Simulation summary

r2SCAN+D3 run on amorphous Sb–Te (17 at.% Sb and 83 at.% Te) (remark: a learned potential made the glass) finished: per-atom formation energy = 0.056 eV/atom
r2SCAN+D3 run on amorphous Si–Sb–Te (9 at.% Si, 10 at.% Sb and 81 at.% Te) (remark: a learned potential made the glass) finished: per-atom formation energy = 0.057 eV/atom
r2SCAN+D3 run on amorphous Ga–Ge–Se–S (8 at.% Ga, 16 at.% Ge, 49.4 at.% Se and 26.6 at.% S) (remark: a learned potential made the glass) finished: per-atom formation energy = -0.202 eV/atom
r2SCAN run on amorphous Si74Y21Ta5 oxide (remark: a learned potential made the glass) finished: per-atom formation energy = -3.075 eV/atom
r2SCAN+D3 run on amorphous Si–As–Se–S (8 at.% Si, 39 at.% As, 35 at.% Se and 18 at.% S) (remark: a learned potential made the glass) finished: per-atom formation energy = -0.143 eV/atom
r2SCAN run on amorphous Si0.59Al0.41Ox (remark: a learned potential made the glass) finished: per-atom formation energy = -2.962 eV/atom
r2SCAN+D3 run on amorphous Ge20As10Se70 (remark: a learned potential made the glass) finished: per-atom formation energy = -0.119 eV/atom
r2SCAN+D3 run on amorphous As–Se (49 at.% As and 51 at.% Se) (remark: a learned potential made the glass) finished: per-atom formation energy = -0.006 eV/atom